First-principles data

We ran r2SCAN+rVV10 shifted to the HSE06 gap on Ba2ThCd2Sb4 (space group C2/m) and found that its computed absorption threshold measured from the band-gap energy is 0.31 eV, its direct optical absorption onset E$_{onset}$ at 10 μm⁻¹ is 1.46 eV, its absorption coefficient at 589 nm from direct transitions is 27 per μm and its ideal solar conversion efficiency of a 0.5 micron thick PV cell without phonon-assisted absorption is 3.5 %.

We ran GGA-PBEsol on La3Y2Ta2O12 (space group Cm) (remark: doubtful: a missing or small moment may come from starting with too little spin, or none) and found that its N(E) within ~0.4 eV of E$_{F}$ is 0.096 states/eV per atom.

When CePuAs$_{2}$ (space group #123) is calculated with r2SCAN+rVV10, the plasma frequency is 1.25 eV, the rms band velocity at the Fermi level is 1.36 ×10⁵ m/s, the ρ·λ is 76.7 ×10⁻¹⁶ Ω m², the lowest plasma frequency ω$_{p}$ is 1.19 eV, the ħω_p (max) is 1.36 eV and the ρλ product along the best axis is 74.4 ×10⁻¹⁶ Ω m².

We ran PET-OMAD-S+D3(BJ) (machine-learned potential) on Al5Sb3Se3 (space group Pmm2) and found that its K$_{0}$ is 37 GPa.

When La$_{2}$RuPd (space group #123) is calculated with r²SCAN, the CIE 1976 lightness is 80, the CIELAB a* (+ red, − green) is -2, the b* value is 4 and the metric chroma C*$_{ab}$ is 4.

When Hf$_{4}$Bi$_{3}$Te (space group #187) is calculated with r2SCAN+rVV10, the magnetic moment per atom is 0.00 μ_B/atom.

We ran r2SCAN+rVV10 on Sn$_{3}$Se$_{4}$ (space group #166) and found that its reflectivity (450 nm) is 48 %, its reflectivity (550 nm) is 44 %, its reflectivity (633 nm) is 37 % and its reflectivity (650 nm) is 35 %.

We ran rev-vdW-DF2 on AlSe (space group P63/mmc) and found that its V/N is 25.1 A^3/atom.

We ran PBEsol+SOC on Li$_{3}$H$_{3}$ICl$_{2}$Br$_{3}$ (space group #8) (remark: doubtful: it includes the strain energy of another functional's geometry) and found that its LiHClBr–LiHIBr mixing energy (Cm endmembers as reference) is 4.589 meV atom⁻¹.

We ran HSEsol on CuBC4N4 (space group P-43m) (-4.5% uniaxial strain along [001], other dimensions held) and found that its computed minimum direct band gap is 5.077 eV, its energy difference ΔE with respect to the unstrained lattice is 7.404 meV atom⁻¹ and its σ (uniaxial, tension positive) is -3.410 GPa.

We ran r2SCAN + SOC on Rb$_{2}$Li$_{2}$ZrSe$_{4}$ (space group #12) and found that its spin-orbit-induced spin splitting in the valence band is 0.00 meV, its linear-in-k valence-band spin-splitting parameter is 0.00 eV Å, its conduction-band spin splitting Δ$_{c}$ is 0.00 meV and its spin-splitting strength α in the conduction band is 0.00 eV Å.

We ran r²SCAN on Ba3Lu2O7 (space group I4/mmm) and found that its per-atom electron population of the occupied Ba(5p) states is 5.9, its occupied Ba 5p band center relative to the Fermi level is -10.74 eV, its per-atom electron population of the occupied Lu(5d) states is 1.5, its occupied Lu 5d band center relative to the Fermi level is -2.29 eV, its per-atom electron population of the occupied Lu(4f) states is 13.9 and its occupied Lu 4f band center relative to the Fermi level is -2.18 eV.